First-principles data

1. RhSn₂/diamond(001) interface: r²SCAN with HSE06 band edges (remark: this method failed its lab check) Φ_Bn 4.53 eV, Φ_Bp 0.76 eV
2. ZrW2 on AlAs(001): r²SCAN with HSE06 band edges (remark: this method failed its lab check) Φ_Bn 0.74 eV, Φ_Bp 1.25 eV